DFT results

[r²SCAN+D3(BJ)] GaBr2I (C2/m), at 1 GPa: volume per atom = 34.4 Å3/atom
[DFT (r2SCAN)] Li6O(AsO4)I (#216): volume per atom = 12.0 Å3/atom
[r²SCAN+U+rVV10] cesium manganese iodide Cs2MnI4 (#11): volume per atom = 46.4 Å3/atom
[DFT (r2SCAN)] gallium telluride Ga2Te5 (#87), +2.4% biaxial strain parallel to (001): volume per atom = 34.1 Å3/atom
[DFT (r2SCAN)] Ag5InSn intermetallic (#123): volume per atom = 20.2 Å3/atom
[DFT (r2SCAN)] GdPtSn intermetallic (#189): volume per atom = 22.0 Å3/atom
[DFT (PBEsol)] BaPb2Te2Se (Immm): volume per atom = 34.2 Å3/atom
[rVV10] HgHCl (#1): volume per atom = 23.1 Å3/atom